crystal, space group, method, result
Pd2CuP, Pnma, DFT-r2SCAN, formation energy relative to the convex hull 28 meV/atom; cohesive energy Ec 4.22 eV per atom; density of states at the Fermi energy 0.36 per eV per atom; bare linear specific-heat coefficient γb 3.40 mJ/(mol K²); calculated density 9.11 g/cc
ordered Hf0.2Zr0.6Ti0.2, Cmcm, DFT-r2SCAN, formation energy relative to the convex hull 76 meV/atom; cohesive energy Ec 5.57 eV per atom; density of states at the Fermi energy 1.05 per eV per atom; bare linear specific-heat coefficient γb 2.47 mJ/(mol K²); calculated density 7.59 g/cc; ΔHf (incl. SOC) 0.055 eV per atom
Sr3Ge2Si2, Immm, DFT-r2SCAN, formation energy relative to the convex hull 37 meV/atom; cohesive energy Ec 3.77 eV per atom; density of states at the Fermi energy 0.50 per eV per atom; bare linear specific-heat coefficient γb 8.33 mJ/(mol K²); calculated density 4.21 g/cc
Ba2Cd3In, Cm, DFT-r2SCAN, formation energy relative to the convex hull 2 meV/atom; cohesive energy Ec 2.06 eV per atom; density of states at the Fermi energy 0.62 per eV per atom; bare linear specific-heat coefficient γb 8.82 mJ/(mol K²); calculated density 6.22 g/cc
La3Pd7Ga2, I4/mmm, DFT-r2SCAN, formation energy relative to the convex hull 88 meV/atom; cohesive energy Ec 4.64 eV per atom; density of states at the Fermi energy 0.43 per eV per atom; bare linear specific-heat coefficient γb 12.2 mJ/(mol K²); calculated density 8.89 g/cc
Y2ScTe3, Immm, r²SCAN+rVV10, formation energy relative to the convex hull 56 meV/atom; cohesive energy Ec 4.85 eV per atom; density of states at the Fermi energy 0.60 per eV per atom; bare linear specific-heat coefficient γb 8.40 mJ/(mol K²); calculated density 6.05 g/cc; ΔHf (incl. SOC) -1.441 eV per atom
LaCoSiN, P4/nmm, DFT-r2SCAN, formation energy relative to the convex hull 0.0 meV/atom; cohesive energy Ec 5.65 eV per atom; density of states at the Fermi energy 0.36 per eV per atom; bare linear specific-heat coefficient γb 3.40 mJ/(mol K²); calculated density 6.62 g/cc
Ba2Au4Zn3Ga, P-4m2, DFT-r2SCAN, formation energy relative to the convex hull 19 meV/atom; cohesive energy Ec 3.07 eV per atom; density of states at the Fermi energy 0.43 per eV per atom; bare linear specific-heat coefficient γb 10.1 mJ/(mol K²); calculated density 9.72 g/cc; ΔHf (incl. SOC) -0.572 eV per atom